Computed values

Eu1 K1 Na1 O5 Ta1 in P4/nmm, at 300 kelvin by DFT (r2SCAN) -> κ_lat (a axis) 3.6 W m-1 K-1, lattice thermal conductivity along the b axis 3.6 W m-1 K-1, lattice thermal conductivity κl in the c direction 2.3 W m-1 K-1
V2Zn3 in I4/mmm by DFT (r2SCAN) -> density of states at the Fermi level 0.36 per eV per atom